Q: What does r²SCAN+rVV10 give for alpha-NaFeO2-type SrHfN₂?
A: The formation energy is -1.68 eV per atom.

Task: estimate the r²SCAN+rVV10 result for C₁₁H₁₉Cl₂NO₃RuS₂ (space group P-1).
Answer: energy above hull 217 meV/atom, cohesive energy 4.36 eV/atom and density 1.82 g/cm³

Q: What does DFT-r2SCAN give for Y2Ni (space group Pnma)?
A: The mean Bader charge (Y) is 1.26 e and the mean Bader charge (Ni) is -2.51 e.

Task: estimate the r²SCAN+U result for EuFeTeO₆ (space group P-31c).
Answer: effective density of valence states at 300 K 1.8e+20 per cm³, distance to the next valence band of its spin 0.03 eV and distance to the valence top of the other spin 0.85 eV

Task: estimate the r²SCAN shifted to the HSE06 gap result for BaVO₂(PO₄) (space group P2₁/c).
Answer: onset of direct absorption at 1 per μm 4.21 eV, calculated onset above band gap 0.11 eV, onset of direct absorption at 10 per μm 4.50 eV, direct absorption at 589 nm 0.00 per μm and efficiency of an ideal solar cell 0.5 μm thick by direct absorption 0.0 %

Q: What does r²SCAN+rVV10 give for LaY₂As₃ (space group P-3m1)?
A: The sunlight absorbed by an opaque piece is 63 %, the daylight through a 10 nm film is 42 %, the width of hyperbolic range is 0.00 eV and the mean interband ε2 from 800 to 2500 nm is 7.7.

Q: What does DFT-r2SCAN give for Ba2CrNbS6 (space group C2/m)?
A: The net magnetic moment is 0.00 μB per atom.

Q: What does DFT-r2SCAN give for LaAg₂Si₂ (space group I4/mmm)?
A: The mean Bader charge (La) is 1.56 e, the mean Bader charge (Ag) is -0.35 e and the mean Bader charge (Si) is -0.43 e.

Q: What does DFT-r2SCAN give for Ca₂NiP₂ (space group C2/m)?
A: The interband ε2 (3 eV) is 8.0 and the interband ε2 (5 eV) is 6.1.

Task: estimate the DFT-r2SCAN result for a neutral Ge vacancy in Ca15Ge8SiO32 (space group P1) (Ge-rich).
Answer: formation energy 2.03 eV

Q: What does vdW-DF-cx give for Ba3LaTl2Pb6 (space group P-3m1)?
A: The net magnetic moment is 0.00 μB per atom.

Q: What does DFT-r2SCAN give for CoNi₁₂Sb₃ (space group P4/mmm)?
A: The states at Fermi level with spin-orbit coupling is 0.85 per eV per atom.

Q: What does DFT-r2SCAN give for HoNiGa₂ (space group Cmcm)?
A: The field gradient Vzz (Ni) is 3.26 ×10²¹ V/m², the field gradient's asymmetry (Ni) is 0.57, the quadrupole coupling size (Ni) is 12.8 MHz, the highest NQR line (Ni) is 6.71 MHz, the field gradient Vzz (Ga) is 6.36 ×10²¹ V/m² and the field gradient's asymmetry (Ga) is 0.08.

Q: What does MACE-MPA-0 (machine-learned potential) give for Sr₄PbSe₅ (space group I4/m)?
A: The formation energy is -1.78 eV per atom.

Task: estimate the DFT-HSE06 result for CaSe (space group R-3m).
Answer: calculated least direct gap 3.70 eV and calculated band gap with spin-orbit coupling 2.97 eV
Measurements on CaSe (NaCl type, Fm-3m) find a smallest direct gap of 4.9 eV (single crystal, 2 K, direct gap at X point) and a band gap of 3.85 eV (single crystal, 2 K, indirect, X conduction band to Gamma valence band).

Q: What does WC give for Ba₂TiSnO₆ (space group P4/mmm) (+5.4% shear strain between [001] and [110]) (remark: doubtful)?
A: The hole mass (harmonic mean over directions) is 1.096 m_e.

Q: What does r²SCAN with HSE06 band edges give for Br(S) in Co₃InSnS₂ (space group R-3m) (in the growth that favours it most)?
A: The formation energy with Fermi level in mid gap is 1.60 eV.

Q: What does r²SCAN+rVV10 give for BeC4O4·4H2O (space group Cmcm)?
A: The energy above hull is 150 meV/atom, the cohesive energy is 4.69 eV/atom and the density is 1.57 g/cm³.

Task: estimate the HSE06+D3 result for NaYbP₂S₆ (space group P-1).
Answer: calculated band gap 1.70 eV

Q: What does DFT-r2SCAN give for Cu3AlTe3 (space group Pnma)?
A: The volume is 24.7 Å³ per atom.

Q: What does DFT-r2SCAN give for Mg₂PdPt (space group Cmmm)?
A: The resistivity times mean free path along worst axis is 15.7 ×10⁻¹⁶ Ω m².

Task: estimate the DFT-HSE06 result for Li₂ZnHfO₄ (space group I-4m2).
Answer: calculated least direct gap 5.56 eV, calculated band gap with spin-orbit coupling 4.47 eV and calculated least direct gap with spin-orbit coupling 5.54 eV

Q: What does DFT-HSE06 give for K(O2)F2 (space group C2/m)?
A: The calculated least direct gap is 2.34 eV.

Q: What does r²SCAN+rVV10 give for Au₅Si₂Te₇ (space group C2)?
A: The states at Fermi level with spin-orbit coupling is 0.31 per eV per atom.